DFT results

- AgCuPd8 (P4/m, No. 83): DFT (PBEsol) cell volume 144.6 Å³, number of atoms in the cell 10
- SnBaK2Te4 (I-42m, No. 121): HSE06 hybrid DFT conventional cell volume (16 atoms) 614.4 Å³, volume per atom 38.40 Å³
- C10H16N2O3Se4 (C2/c, No. 15): SCAN+rVV10 volume of the unit cell (Z = 4) 1504 Å³
- RhTeS2 (C2/m, No. 12): DFT (PBEsol) cell volume 165.0 Å³, number of formula units Z 2
- TaP (I41md): DFT (PBEsol) cell volume V 123.7 Å³, number of formula units Z 4
- GaN (P63/mmc, No. 194): rVV10 unit-cell volume 63.96 Å³, number of atoms in the cell 4, volume per atom 15.99 Å³
- AuBrF (C2/m, No. 12): r2SCAN meta-GGA cell volume 540.2 Å³, number of atoms in the cell 24
- HgPd3Sr4 (Pmm2, No. 25): r2SCAN meta-GGA volume of the conventional unit cell (8 atoms) 230.4 Å³, volume per atom 28.80 Å³
- Ti2WO6 (C2, No. 5): DFT (PBEsol) cell volume V 373.9 Å³, number of formula units Z 2
- Ir10VTa (C2/m, No. 12): r2SCAN meta-GGA conventional cell volume (24 atoms) 343.6 Å³, volume per atom 14.32 Å³
- InHgCuTe3 (Cm, No. 8): DFT (PBEsol) conventional cell volume (12 atoms) 373.5 Å³, volume per atom 31.12 Å³
- Er3Mn2V3O14 (R-3m): PBE+U conventional cell volume (hexagonal axes) 745.8 Å³, number of formula units Z 3
- VAg3O4 (P212121, No. 19): HSEsol unit cell volume 458.6 Å³, number of formula units Z 4, volume per atom 14.33 Å³
- InAgTi2 (P4mm, No. 99): DFT-LDA conventional cell volume (Z = 1) 68.14 Å³, volume per atom 17.04 Å³
- ReAlSi (Fdd2): r2SCAN meta-GGA conventional cell volume 321.4 Å³, number of formula units Z 8
- UTl3KO5 (P21/m, No. 11): r2SCAN meta-GGA cell volume (Z = 2) 392.6 Å³
- PdBi (P63/mmc, No. 194): DFT (PBE) unit cell volume 92.77 Å³, number of atoms in the cell 4, volume per atom 23.19 Å³
- Li2CuF4 (P21/c): r2SCAN meta-GGA unit cell volume 133.7 Å³, number of formula units Z 2
- ZrSc7Sb4 (I-42m): PET-OMat-S (machine-learned potential) cell volume V (Z = 2) 563.7 Å³, volume per atom 23.49 Å³
- CsRbFCl (P4mm): DFT-LDA volume of the unit cell (4 atoms) 123.6 Å³
- FeSrSi2O6 (P63/mcm, No. 193): r²SCAN+U volume of the unit cell 233.0 Å³, number of atoms in the cell 20
- Heusler InPt2Sc: DFT (PBEsol) cell volume (Z = 4) 275.7 Å³
- LuYNiRh (F-43m): r2SCAN meta-GGA unit-cell volume (16 atoms) 302.9 Å³, volume per atom 18.93 Å³
- In (R-3m, No. 166): rev-vdW-DF2 unit cell volume (hexagonal axes) 247.2 Å³, number of atoms in the cell 9
- MnTlCs2Cl6 (Fm-3m, No. 225): r2SCAN meta-GGA cell volume V 1223 Å³, number of formula units Z 4
- In3S (R-3m, No. 166): r2SCAN meta-GGA unit cell volume (hexagonal axes, 12 atoms) 302.5 Å³
- MnS2 (R-3m, No. 166): DFT-LDA (remark: doubtful) unit-cell volume (hexagonal axes) 141.4 Å³, number of formula units Z 3
- triclinic MoO3·H2O: r²SCAN+rVV10 cell volume V 151.8 Å³, number of atoms in the cell 14
- C14H34N12O12S4 (P-1, No. 2): r²SCAN+rVV10 unit cell volume (Z = 1) 680.2 Å³
- KCs4F5 (I4, No. 79): PET-MAD-S 1.6 (machine-learned potential) unit cell volume (20 atoms) 509.2 Å³
- rock salt CsH: PBE+D4 volume of the conventional unit cell 252.0 Å³, number of formula units Z 4, volume per atom 31.51 Å³
- AlGaSc (Immm, No. 71): r2SCAN meta-GGA conventional cell volume (12 atoms) 213.0 Å³